Calculated properties

## Ca1 Cu1 O2 (space group No. 11)
DFT-HSE06 results
unit-cell volume (8 atoms): 100.8 Å³

## In (space group No. 229)
PBEsol+D3(BJ) results
volume of the unit cell (2 atoms): 48.68 Å³
volume per atom: 24.34 Å³

## Si2 Ti1 Zr1 (space group No. 11)
PET-MAD-S 1.6 (machine-learned potential) results
unit-cell volume (8 atoms): 130.6 Å³

## Al4 Bi4 Ga1 In1 P2 (space group No. 8)
DFT-PBEsol results
volume of the conventional unit cell (24 atoms): 681.3 Å³

## O7 Ra1 Si3 (space group No. 4)
DFT-HSE06 results
unit cell volume (Z = 2): 346.3 Å³

## AgC4N3 (space group Ima2)
r2SCAN+rVV10 results
cell volume (Z = 4): 474.9 Å³

## As1 Ca1 I1 Mg1 (space group No. 166)
r2SCAN+D3(BJ) results
volume of the conventional unit cell (hexagonal axes): 698.8 Å³
number of formula units Z: 6
volume per atom: 29.12 Å³

## cubic SrHfO3 (space group Pm-3m)
DFT-PBEsol results
conventional cell volume (5 atoms): 68.93 Å³

## Bi1 Br1 S1 (space group No. 62)
r2SCAN+D4 results
unit cell volume (12 atoms): 373.6 Å³

## N2 Si1 Ti4 (space group No. 63)
DFT-r2SCAN results
cell volume V (Z = 4): 338.2 Å³

## sodalite-type LaB₃C₃
DFT-r2SCAN results
volume of the unit cell: 118.6 Å³
number of atoms in the cell: 14

## Sn1 Sr4 Te5 (space group No. 79)
r2SCAN+rVV10 results
cell volume V: 726.8 Å³
number of formula units Z: 2